Q: What does EAM (force field) give for FeCoPt (Imm2)?
A: The unit cell volume is 72.64 Å³, the number of formula units Z is 2 and the volume per atom is 12.11 Å³.

Q: What does GGA-PBEsol give for Sc2PO (R-3m)?
A: The unit cell volume (hexagonal axes, 12 atoms) is 170.7 Å³.

Q: What does DFT-LDA give for Zr5Ru3 (P4/mmm)?
A: The unit cell volume is 141.5 Å³, the number of formula units Z is 1 and the volume per atom is 17.68 Å³.

Task: estimate the GGA-PBEsol result for Mg4SO3 (Amm2).
Answer: volume of the unit cell (Z = 2) 235.1 Å³

Task: estimate the MACE-MPA-0 (machine-learned potential) result for HfBi2 (Pnma).
Answer: conventional cell volume (12 atoms) 322.7 Å³

Q: What does r²SCAN+U give for Nb4VO12 (P1)?
A: The volume of the unit cell is 214.7 Å³, the number of formula units Z is 1 and the volume per atom is 12.63 Å³.

Task: estimate the SevenNet-0 (machine-learned potential) result for Ba2TaNO3 (Cmcm).
Answer: volume of the unit cell (Z = 4) 469.4 Å³

Q: What does r²SCAN give for Cd6SeS5 (P-62m)?
A: The volume of the unit cell is 252.4 Å³ and the number of atoms in the cell is 12.

Task: estimate the GGA-PBEsol result for MgGa2SiAs4 (C2).
Answer: volume of the unit cell (16 atoms) 369.4 Å³

Task: estimate the rev-vdW-DF2 result for WMo3Se2Te6 (Cm).
Answer: unit cell volume 582.6 Å³ and number of formula units Z 2

Q: What does HSE give for GaAl5PAs5 (P3m1)?
A: The unit cell volume (Z = 1) is 270.2 Å³.

Task: estimate the GGA-PBE result for pyrite-type PtSb2 (Pa-3).
Answer: volume of the unit cell (Z = 4) 281.2 Å³ and volume per atom 23.43 Å³

Q: What does GGA-PBEsol give for ScAu4 (I4/m)?
A: The cell volume V is 172.2 Å³ and the number of formula units Z is 2.

Q: What does MACE-MPA-0 (machine-learned potential) give for LiRu2B2 (P4/mbm)?
A: The conventional cell volume (Z = 2) is 94.17 Å³ and the volume per atom is 9.417 Å³.

Q: What does r²SCAN+rVV10 give for KHg2AuBr8 (P-1)?
A: The volume of the conventional unit cell is 396.8 Å³ and the number of formula units Z is 1.

Task: estimate the PW91 result for La2HfTiO7 (Imma).
Answer: unit cell volume 607.6 Å³ and number of atoms in the cell 44